crystal; theory; unit cell volume (4 atoms) [Å³]
Pt; DFT-PBE; 62.48